Simulation summary

According to DFT-PBEsol, Cd4HgS5 [P3m1, trigonal] has a volume of the conventional unit cell of 499.2 Å³ and a number of formula units Z of 2.